Simulation summary

Within GGA-PBEsol, BeCe2As2Te (P-6m2) is found to have a conventional cell volume of 184.5 Å³ and a number of formula units Z of 1.